Calculated properties

Within r2SCAN, Y₄PdTe (Pnma) is found to have a 4d orbital population per Y atom (occupied states) of 2.1, a DOS-weighted average of E − EF over occupied Y 4d states of -1.67 eV, a 4d orbital population per Pd atom (occupied states) of 9.2, a DOS-weighted average of E − EF over occupied Pd 4d states of -3.55 eV, a 5s orbital population per Te atom (occupied states) of 1.6 and a DOS-weighted average of E − EF over occupied Te 5s states of -12.54 eV. Mg₅RhIn₂ (I4/mmm) was studied in r2SCAN, where its mean net atomic charge of Mg from Bader analysis equals 1.42 e, its mean net atomic charge of Rh from Bader analysis equals -4.79 e and its mean net atomic charge of In from Bader analysis equals -1.16 e. Within r2SCAN+rVV10, the Re (0001)/fluorite-type CoSi₂ (111) interface (remark: this method failed its lab check) is found to have an ideal work of separation of 4.23 J/m², an adhesion work (no more than twice the surface energy of the metal) of 4.23 J/m² and a Young–Dupré contact angle of 71 °. Within r2SCAN+rVV10, Rb₄Zn₇As₇ (Cmcm) is found to have an unscreened Drude plasma energy of 1.89 eV, a lowest bare plasma energy over all polarisations of 0.13 eV, a lowest plasmon energy ħω_pl of 11.75 eV, a solar absorptance αs (opaque) of 70 %, a T_vis of a 10 nm film of 58 % and a spectral width of the indefinite-permittivity range of 0.68 eV. CsFe₂As₂ (I4/mmm) was studied in r2SCAN, where its heat of formation equals -0.41 eV per atom. Within r2SCAN+rVV10 with HSE06 band edges, the point defect Cr_Mg in ordered Mg₀.₂₅Cd₀.₇₅Te (Amm2) (Δμ at the growth limit of lowest defect ΔHf) is found to have an E_f(q = +2, EF = E_VBM) of 0.70 eV, an E_f(q = +1, EF = E_VBM) of 0.54 eV, an E_f(q = 0, EF = E_VBM) of 0.91 eV and an E_f(q = -1, EF = E_VBM) of 2.30 eV. Within rSCAN, La₂Sc₂Sn₂N (I4/mmm) is found to have a density of states N(E) averaged over approximately EF ± 0.2 eV of 0.866 states/eV per atom. A 2D slab of BiSbSTe₂ (Cm) (thickness 1 layer) was studied in rev-vdW-DF2, where its heat of formation equals -0.15 eV per atom.